Computed values

compound & space group & functional & remark & result \\
\hline
HfMoP & P-62m & r²SCAN & - & magnetic moment 0.00 μB/formula unit \\
Cs2AgAuS2 & Pmma & r2SCAN+rVV10 & - & total spin moment 0.00 μB/formula unit \\
Mo2CrN & P6_3/mmc & r²SCAN & another spin order may be lower & net magnetic moment 2.66 μB/formula unit \\
InCrO3 & R-3 & r2SCAN+U & the magnetic order is undecided & magnetic moment 3.0 μB/formula unit \\
Ni4Cu4Zn & I4/mmm & r²SCAN & - & total magnetic moment 0.00 μB per formula unit \\
ErTiGe & P4/nmm & r²SCAN & - & net moment 3.48 μB/formula unit \\
quadruple perovskite LaCu3Cr4O12 & - & r2SCANh & - & net moment 0.00 μB/formula unit \\
SrMoCoP2 & I-4m2 & r²SCAN & - & net magnetic moment 0.00 μB/formula unit \\
Co2Pd3Pt3 & Fmmm & PBEsol & not the ground state & net moment per formula unit 0.00 μB \\
Gd2Co2Hg & Cmmm & r²SCAN & - & net moment 12.72 μB/formula unit \\
Co2Si & Fm-3m & LDA & - & magnetic moment 0.25 μB/formula unit \\
Cr6FeCo5 & Immm & PBEsol & another spin order may be lower & net magnetic moment per formula unit 16.28 μB \\
TaNb2CrN4 & R3m & r²SCAN & another spin order may be lower & magnetic moment 2.55 μB per formula unit \\
MnVSn2Se8 & P-1 & HSE06 & not the ground state & total spin moment 4.22 μB/formula unit \\
Mg2HfRh & P4/nmm & PBEsol & - & total magnetic moment 0.00 μB per formula unit \\
BaCaTi2O6 & Pmc2_1 & r²SCAN & - & total spin moment 0.00 μB/formula unit \\